Formula & Space group & Method & Remark & Largest atomic moment [μB] & Magnetisation [T] & Lead of parallel spins over the best other order [meV per magnetic atom] \\
\hline
V₂HfO₆ & Pbcn, No. 60 & r2SCAN+U & the magnetic order is undecided & 0.80 & 0.26 & 1 \\
Fe₅Cu₂Li₅O₁₂ & Imm2, No. 44 & r2SCAN+U+rVV10 & - & 3.91 & 0.00 & -117 \\